We ran r²SCAN on the 99Ru Mössbauer spectrum of TiRuSn (space group Pnma) and found that its Ru isomer shift δ (vs. Ru metal) is -0.45 mm/s, its eQV_zz(Ru) is 0.47 mm/s, its zz component of the Ru electric-field-gradient tensor in its principal axis system is 6.00 ×10²¹ V/m² and its EFG asymmetry parameter η at the Ru site is 0.13.
We ran r²SCAN on the 99Ru Mössbauer spectrum of SrGeRuO5 (space group C2/c) and found that its Ru isomer shift δ (vs. Ru metal) is -0.31 mm/s, its eQV_zz(Ru) is 0.41 mm/s, its zz component of the Ru electric-field-gradient tensor in its principal axis system is 5.27 ×10²¹ V/m² and its EFG asymmetry parameter η at the Ru site is 0.31.